{"formula": "Ti4CrBi2", "sg": "I4/mcm", "xc": "r²SCAN", "D(EF) [per eV per atom]": 0.25}
{"formula": "Ca4Ni3Cu", "sg": "Pmm2", "xc": "r²SCAN", "D(EF) [per eV per atom]": 0.55}
{"formula": "orthorhombic Ru3VSi", "sg": "Cmcm", "xc": "r²SCAN", "D(EF) [per eV per atom]": 0.51}
{"formula": "cubic InRhNiMn", "sg": "F-43m", "xc": "r²SCAN", "D(EF) [per eV per atom]": 0.27}
{"formula": "Rh2NbSi", "sg": "P4/mmm", "xc": "r²SCAN", "D(EF) [per eV per atom]": 0.40}
{"formula": "rhombohedral OsRuBa2O6", "sg": "R-3m", "xc": "r²SCAN", "D(EF) [per eV per atom]": 0.25}
{"formula": "orthorhombic PuU2N3", "sg": "Immm", "xc": "r²SCAN", "D(EF) [per eV per atom]": 0.63}
{"formula": "cubic Ga6RuGd2", "sg": "Fm-3m", "xc": "r²SCAN", "D(EF) [per eV per atom]": 0.53}
{"formula": "hexagonal IrCoTa", "sg": "P63/mmc", "xc": "r²SCAN", "D(EF) [per eV per atom]": 0.58}
{"formula": "orthorhombic Au5Pd6Te", "sg": "Immm", "xc": "r²SCAN", "D(EF) [per eV per atom]": 0.33}
{"formula": "hexagonal MoInS2", "sg": "P63/mmc", "xc": "r2SCAN+rVV10", "D(EF) [per eV per atom]": 0.39}
{"formula": "tetragonal Pt6NbY", "sg": "P4/mmm", "xc": "r²SCAN", "D(EF) [per eV per atom]": 0.17}
{"formula": "orthorhombic Zn6HfY5", "sg": "Immm", "xc": "r²SCAN", "D(EF) [per eV per atom]": 0.70}
{"formula": "InSn4Te5", "sg": "R-3m", "xc": "r2SCAN+rVV10", "D(EF) [per eV per atom]": 0.31}
{"formula": "orthorhombic Al5Ir3La2", "sg": "Ibam", "xc": "r²SCAN", "D(EF) [per eV per atom]": 0.50}
{"formula": "orthorhombic SnIn6Sr", "sg": "Cmmm", "xc": "r²SCAN", "D(EF) [per eV per atom]": 0.48}
{"formula": "tetragonal InRuSc2C", "sg": "P4/mmm", "xc": "r²SCAN", "D(EF) [per eV per atom]": 0.52}
{"formula": "tetragonal AlGaAu2Ca", "sg": "P4/nmm", "xc": "r²SCAN", "D(EF) [per eV per atom]": 0.39}
{"formula": "MgCuSi2P4", "sg": "I-4", "xc": "r²SCAN", "D(EF) [per eV per atom]": 0.60}
{"formula": "tetragonal AmFrSe4", "sg": "P4/nbm", "xc": "r2SCAN+rVV10", "D(EF) [per eV per atom]": 0.39}
{"formula": "monoclinic Al3Ga2Zr", "sg": "C2/c", "xc": "r²SCAN", "D(EF) [per eV per atom]": 0.34}
{"formula": "CoNiZn2", "sg": "P4/mmm", "xc": "r²SCAN", "D(EF) [per eV per atom]": 0.30}
{"formula": "monoclinic Ni3NbP2", "sg": "Pm", "xc": "r²SCAN", "D(EF) [per eV per atom]": 0.34}
{"formula": "tetragonal Al6ZnCuLa2", "sg": "P4mm", "xc": "r²SCAN", "D(EF) [per eV per atom]": 0.19}